Simulation summary

With DFT-r2SCAN, we obtain for Y2TaRuSi2 (#115) a resistivity–mean free path product along the worst axis of 50.4 ×10⁻¹⁶ Ω m².
With evGW0@PBEsol, we obtain for Cs2PtSTe (Imm2) a computed band gap of 2.2 eV.
Calculations on tetragonal lanthanum oxyfluoride with DFT-r2SCAN yield an EFG tensor eigenvalue Vzz for La of 3.50 ×10²¹ V/m², a La-site field-gradient asymmetry parameter of 0.00, a magnitude of CQ(La) of 17.5 MHz, a highest zero-field quadrupole resonance frequency of the La nuclei of 3.74 MHz, an EFG tensor eigenvalue Vzz for O of 0.148 ×10²¹ V/m² and an O-site field-gradient asymmetry parameter of 0.00.
Calculations on BaPdAuGa2 (#129) with DFT-r2SCAN yield an elastic stiffness constant C11 of 103 GPa, an elastic stiffness constant C12 of 47.7 GPa, an elastic stiffness constant C13 of 67.0 GPa, an elastic stiffness constant C33 of 89.4 GPa, an elastic stiffness constant C44 of 24.8 GPa and an elastic stiffness constant C66 of 0.0 GPa.
With r²SCAN+U and HSE06, we obtain for FeW3(PO4)6 (#1) a highest longitudinal piezoelectric constant e of 0.22 C/m², a largest longitudinal piezoelectric modulus d of 2.8 pC/N, a max. piezo charge constant d (shear mode) of 6.2 pC/N, a magnitude of the piezoelectric charge constant under hydrostatic pressure of 2.3 pC/N, a longitudinal g_max of 34.3 mV m/N and a max. coupling kt² of 0.5 %.
Calculations on the (013) surface plane of BaPt2SnSb (#11) with DFT-r2SCAN yield a surface energy γ of 0.7 J m⁻².
With DFT-r2SCAN, we obtain for Mg3ZnO4 (#123) a modulus of rigidity of 118 GPa, an E-modulus of 288 GPa, a negative ratio of transverse to axial strain of 0.22, a ρ of 4.46 g/cc, an incompressibility K of 173 GPa and a universal anisotropy index A^U of 0.20.
With DFT-r2SCAN, we obtain for Ag4Au4Sb (#139) a resistivity–mean free path product along the worst axis of 14.5 ×10⁻¹⁶ Ω m².
Calculations on Li2IrIn (#216) with r²SCAN + SOC (remark: The undoped crystal's own electrons and holes change the coefficient by 10 μV/K or more up to 10²¹ per cm³ at 300 K, up to 10²¹ at 600 K and up to 10²¹ at 900 K, and the second set's often at heavier doping and lower temperature too. Those values, of which some even have their sign reversed, hang on the overlap, and on giving electrons and holes the same relaxation time. HSE06 gives these bands no gap) yield an intrinsic carrier concentration at 300 K of 7.4e+21 cm⁻³, an intrinsic carrier concentration at 600 K of 7.4e+21 cm⁻³ and an intrinsic carrier concentration at 900 K of 7.5e+21 cm⁻³.
With r²SCAN+rVV10, we obtain for In2Sn2Bi3 (#65) a L* value of 94, an a* (CIELAB colour) of 0.00, a CIELAB yellow-blue coordinate b* of 1 and a CIE 1976 a,b chroma of 1.
Calculations on the (103) surface plane of BaTi2Bi2 (#139) with DFT-r2SCAN yield a surface energy γ of 0.6 J m⁻².
With DFT-r2SCAN, we obtain for BaAgAuGa2 (Imm2) an elastic stiffness constant C11 of 104 GPa, an elastic stiffness constant C12 of 34.5 GPa, an elastic stiffness constant C13 of 52.9 GPa, an elastic stiffness constant C22 of 91.0 GPa, an elastic stiffness constant C23 of 53.9 GPa and an elastic stiffness constant C33 of 84.5 GPa.